First-principles data

At the r2SCAN+rVV10 level, C₈H₈O₄Zn in P-1 shows an elastic constant (C11) of 46.6 GPa, an elastic constant (C12) of 13.4 GPa, an elastic constant (C13) of 14.7 GPa, an elastic constant (C22) of 35.2 GPa, an elastic constant (C23) of 4.4 GPa and an elastic constant (C33) of 26.5 GPa.
According to r2SCAN+rVV10 and r2SCAN, Sb2OSe2 in C2/m has an electron Frohlich coupling of 1.41, an electron polaron binding of 36 meV, an electron polaron mass of 0.54 m_e and a mean longitudinal polar phonon of 24 meV.
According to r²SCAN, BaMgIn2Sn in Imm2 has a resistivity times mean free path along worst axis of 61.3 ×10⁻¹⁶ Ω m².
At the r2SCAN+rVV10 level, TaRu₂Te₆ in C2/m shows a nearest neighbours (Ru–Te) of 2.57 Å and a nearest neighbours (Ta–Te) of 2.78 Å.
According to r²SCAN, Sc₄Rh₂Ga in R-3m has an absorption of a small sphere in water (400 to 700 nm) of 17 μm²/μm³ and an absorption of a small sphere in water (700 to 1350 nm) of 6.3 μm²/μm³.
At the r²SCAN level, Ba2(O2)F2 in C2/m shows a field gradient Vzz (Ba) of 6.17 ×10²¹ V/m², a field gradient's asymmetry (Ba) of 0.54, a quadrupole coupling size (Ba) of 35.2 MHz, a highest NQR line (Ba) of 18.4 MHz, a field gradient Vzz (O) of 29.7 ×10²¹ V/m² and a field gradient's asymmetry (O) of 0.10.
At the r²SCAN level, GdTa3O9 in C2/m (at 600 K) shows a frequency below which heat is carried in 100 nm grains (50%) of 72 cm-1 and a frequency below which heat is carried in 100 nm grains (90%) of 465 cm-1.
According to r2SCAN with HSE06 band edges, Zn on the Ba site (Zn_Ba) in Ba₂ZnMoO₆ in Fm-3m has a transition level above valence band (+2/+1) of 0.64 eV, a transition level below conduction band (+2/+1) of 2.98 eV, a transition level above valence band (+1/0) of 0.95 eV and a transition level below conduction band (+1/0) of 2.67 eV.
According to HSE, SrZn2TeO6 in R-3 has a lowest optical phonon at the zone centre (negative if imaginary) of 101.6 cm⁻¹.
At the r2SCAN+rVV10 with dielectric-dependent hybrid r2SCAN band edges level, F-43m ZnSe(110) on F-43m GaAs(110) (remark: this method missed its lab check) shows a conduction offset (film less substrate) of 0.23 eV. Measurements on the interface of GaAs with ZnSe find a conduction band offset of 0.05 eV (in size, crystalline ZnSe on GaAs(100), photoemission).
According to HSE, NaLaSe₄ in P4/nbm has a calculated band gap of 1.46 eV.
At the r²SCAN level, Hf₂ZrPd₂Cu₂As₄ in Pm shows a states at Fermi level with spin-orbit coupling of 0.37 per eV per atom.
At the r2SCAN+rVV10 level, K₃AlAs₂ in P-1 shows an electron density of states mass of 0.25 m_e, an effective density of conduction states at 300 K of 3.2e+18 per cm³, a distance to the next conduction band of 0.63 eV, a hole mass of 4.6 m_e, a hole density of states mass of 6.0 m_e and an effective density of valence states at 300 K of 3.6e+20 per cm³.
At the r²SCAN level, Pu₄As₃P in Pm-3m (remark: doubtful: the cells may be in different spin or electronic states, so their differences needn't come from the stated change) shows a density of states within about 0.2 eV of the Fermi level of 1.065 states/eV per atom, a spin polarisation near the Fermi level of 98.79 % and a largest spin moment on one atom of 4.794 μB.
At the r²SCAN level, Tm5Zr3Ni16As12 in P-62m (remark: 4f levels left out) shows a calculated band gap of 0.00 eV.
According to r²SCAN, NbSe2 in I41/a has a lowest optical phonon at the zone centre (negative if imaginary) of 23.86 cm⁻¹.